Calculated properties

Formula & Symmetry & Case & Method & Result \\
\hline
Ca$_4$YAu$_5$ & P4/mmm & - & r2SCAN & NN Y–Au separation 3.04 angstrom; NN Ca–Au separation 3.12 angstrom \\
AlVO4 & P-1 & - & r2SCAN & Pugh's ratio B/G 2.02; compressional wave velocity 7.79 km s⁻¹; shear wave velocity 4.26 km s⁻¹; average acoustic velocity 4.75 km s⁻¹; Debye temperature (Θ$_D$) 621 K; κ$_{ph}$,min 1.8 W m-1 K-1 \\
Pd3CuZn5 & C2/m & (13-2) surface & r2SCAN & WF 4.71 eV \\
TlBaPbBiAsF5 & Pmn21 & - & HSE06 with spin-orbit coupling & CBM spin splitting (HSE06) 449 meV; E$_g$ (HSE06+SOC) 0.14 eV; VB-edge spin splitting Δ$_v$ from HSE06 66 meV; difference between the minimum direct gap and the fundamental gap (HSE06+SOC) 0.02 eV; valley splitting energy at the top of the valence band with the HSE06 hybrid functional 0.000 meV \\